First-principles data

Calculations on AgCu3Ni6Ca2 (space group Imm2) with GGA-PBEsol yield a unit cell volume of 338.5 Å³ and a number of formula units Z of 2. With HSEsol, we obtain for CsAgTe (space group Cmcm) a unit cell volume of 496.1 Å³ and a number of atoms in the cell of 12. Calculations on Os2RbSe6 (space group Fd-3m) with r2SCAN+rVV10 yield a unit cell volume (72 atoms) of 1953 Å³. With r2SCAN meta-GGA, we obtain for ZnSn2PbS4 (space group Cm) a unit cell volume of 410.8 Å³ and a number of formula units Z of 2. With GGA-PBEsol, we obtain for Zn2SO (space group Cm) a unit cell volume of 363.3 Å³, a number of atoms in the cell of 24 and a volume per atom of 15.14 Å³. With r2SCAN+rVV10, we obtain for hafnium monoxide (space group P-62m) a unit cell volume of 73.99 Å³ and a number of formula units Z of 3. With SevenNet-l3i5+D3(BJ) (machine-learned potential), we obtain for Ba2LaNbO6 (space group C2/m) a unit cell volume of 327.2 Å³ and a number of formula units Z of 2. With r2SCAN meta-GGA, we obtain for yttrium (space group R-3m) a unit cell volume (hexagonal axes) of 402.5 Å³ and a number of atoms in the cell of 12. Calculations on ordered In0.75Ga0.25Te0.25Se0.75 (space group Cm) with PBE+D3(BJ) yield a unit cell volume (16 atoms) of 473.0 Å³. With PBEsol+U, we obtain for GaVO4 (space group I-4) a unit cell volume (12 atoms) of 222.1 Å³. Calculations on Be4HgS2Te3 (space group R3m) with r2SCAN meta-GGA yield a unit cell volume (hexagonal axes, 30 atoms) of 642.1 Å³ and a volume per atom of 21.40 Å³. Calculations on InPt2Zr2 (space group P4/mbm) with r2SCAN meta-GGA yield a unit cell volume (Z = 2) of 195.2 Å³. Calculations on IrRuMgGe (space group F-43m) with GGA-PBEsol yield a unit cell volume of 220.3 Å³, a number of formula units Z of 4 and a volume per atom of 13.77 Å³. With r2SCAN meta-GGA, we obtain for AlIr2Sm2 (space group Immm) a unit cell volume of 209.7 Å³ and a number of formula units Z of 2. With HSE06 hybrid DFT, we obtain for Ru3Rh2Al5 (space group P2/m) a unit cell volume of 130.9 Å³ and a number of atoms in the cell of 10. With r2SCAN meta-GGA, we obtain for Al3AsPSb (space group C2221) a unit cell volume of 577.2 Å³ and a number of formula units Z of 4.